Computed values

r²SCAN+rVV10 predicts that CrHfNSe2 (P321) has a conventional cell volume (60 atoms) of 1036 Å³. vdW-DF-cx gives BiCl2F (Cm) a conventional cell volume of 199.2 Å³ and a number of atoms in the cell of 8. PBE+D3(BJ) gives S3SeSnTa (P3m1) a conventional cell volume of 124.2 Å³, a number of atoms in the cell of 6 and a volume per atom of 20.70 Å³. LDA predicts that ordered PbTe0.25Se0.75 (R3m) has a unit-cell volume (hexagonal axes, 24 atoms) of 689.1 Å³ and a volume per atom of 28.71 Å³. r²SCAN predicts that monoclinic Ba2BiO6Ta has a unit cell volume (Z = 2) of 315.4 Å³ and a volume per atom of 15.77 Å³. r²SCAN+rVV10 predicts that Rb2Se6UY2 (C2/m) has a unit cell volume (22 atoms) of 720.7 Å³ and a volume per atom of 32.76 Å³. WC gives NbTi2SnO8 (Imm2) a cell volume V (Z = 2) of 272.5 Å³ and a volume per atom of 11.36 Å³. r²SCAN+rVV10 predicts that InLa5Se8 (I-4) has a unit cell volume (Z = 2) of 755.7 Å³. r²SCAN gives Ti5Pt4Au (P4/mmm) a unit cell volume (10 atoms) of 155.3 Å³ and a volume per atom of 15.53 Å³. r²SCAN predicts that Be4MgNi5 (P4/mmm) has a cell volume of 96.10 Å³ and a number of formula units Z of 1. HSE06 predicts that GaO4P (P2_1/c) has a cell volume (24 atoms) of 384.0 Å³. PBE predicts that NbWO4 (P21/c) has a unit cell volume (Z = 2) of 128.7 Å³ and a volume per atom of 10.73 Å³. r²SCAN predicts that Sn3SSe2 (C2/m) has a unit cell volume of 632.2 Å³, a number of atoms in the cell of 24 and a volume per atom of 26.34 Å³. LDA gives KP2Sb (Fd-3m) a volume of the conventional unit cell of 1449 Å³, a number of atoms in the cell of 32 and a volume per atom of 45.27 Å³. PW91 predicts that MoN (P-62m) has a cell volume V (Z = 3) of 65.96 Å³. r²SCAN+rVV10 gives AgCrO4Rb (P3m1) a unit cell volume (14 atoms) of 218.0 Å³ and a volume per atom of 15.57 Å³.